First-principles data

compound & symmetry & method & remark & formation enthalpy [eV/atom] & measured \\
\hline
Ni$_3$CoCa$_2$As$_4$ & P$\bar{4}$m2 & r2SCAN meta-GGA & - & -0.68 & - \\
Zn$_2$RhZr$_3$ & P4/mmm & r2SCAN meta-GGA & - & -0.48 & - \\
Pd9Zn8Si2 & P4/mmm & r2SCAN meta-GGA & - & -0.53 & - \\
Pt$_2$PdNi & P4/mmm & r2SCAN meta-GGA & - & -0.12 & - \\
titanium(III) oxide (Ti$_2$O$_3$) & Pbcn & r2SCAN+U & - & -3.13 & Ti2O3 (trigonal, R-3c): formation enthalpy -1521 kJ/mol (298 K) \\
C$_8$H$_{26}$Al$_2$N$_4$ & P$\bar{1}$ & rSCAN & doubtful: it includes the strain energy of another functional's geometry & -0.25 & - \\
NiZrH & Cmcm & r2SCAN meta-GGA & - & -0.46 & - \\
Co$_2$Y$_3$Si$_7$ & Cmmm & r2SCAN meta-GGA & - & -0.63 & - \\
AlGa$_2$B$_3$ & C2/m & r2SCAN meta-GGA & - & 0.05 & - \\
GaRh$_2$LaSi & I4mm & r2SCAN meta-GGA & - & -1.04 & - \\
InPt$_6$Ge & P4/mmm & SevenNet-0 (machine-learned potential) & - & -0.34 & - \\
AuLaSTe & R$\bar{3}$m & r2SCAN+D3(BJ) & - & -1.43 & - \\
ScGe$_3$ & Cmcm & r2SCAN meta-GGA & - & -0.38 & - \\
NaCaRh4Ge4 & P4/mmm & r2SCAN meta-GGA & - & -0.70 & - \\
BiWNb$_6$ & I4/mmm & r2SCAN meta-GGA & - & 0.07 & - \\
Mg2LiAg & Fm-3m & DFT (PBEsol) & - & -0.22 & - \\
CoAu2CuSn4 & P3m1 & HSE06 hybrid DFT & doubtful: it includes the strain energy of another functional's geometry & 0.00 & - \\
CdSr2MnO5 & Immm & DFT-LDA & not the ground state & -2.37 & - \\
MgIr2Cu & C2/m & r2SCAN meta-GGA & - & -0.13 & - \\
Cs$_{2}$ZnGe$_{3}$S$_{8}$ & P2$_{1}$/c & optB86b-vdW & it relaxed far from the starting structure & -0.78 & - \\
BeNaSb & P6$_3$/mmc & PET-OMat-S+D3(BJ) (machine-learned potential) & - & -0.14 & - \\
LiMnNp2O8 & Cmmm & r2SCAN meta-GGA & - & -2.70 & - \\
BiZr$_2$P & R3m & r2SCAN meta-GGA & - & -1.08 & - \\
Er2CdS4 & Fd-3m & revTPSS & - & -1.71 & - \\
VTaO$_3$F$_4$ & Cc & r2SCAN meta-GGA & - & -3.05 & - \\
rhombohedral trinickel diselenide & - & r2SCAN meta-GGA & - & -0.29 & formation enthalpy -179.5 kJ/mol, or -0.3721 eV/atom (298.15 K, direct reaction calorimetry) \\
Pt$_3$SnHfSe$_{10}$ & P3m1 & r2SCAN meta-GGA & doubtful: it includes the strain energy of another functional's geometry & -0.66 & - \\
Ru$_3$Ni$_2$ & Immm & r2SCAN meta-GGA & - & 0.16 & - \\
Fe$_4$MnZnO$_8$ & F$\bar{4}$3m & r2SCAN meta-GGA & - & -1.71 & - \\
Al3Ga5N4P4 & P1 & r2SCAN meta-GGA & - & -0.60 & - \\
BeCa$_2$SiF$_2$ & P6$_3$/mmc & r2SCAN meta-GGA & - & -2.26 & - \\
CuAl2-type In$_2$Ag & - & DFT-LDA & doubtful: it includes the strain energy of another functional's geometry & -0.05 & - \\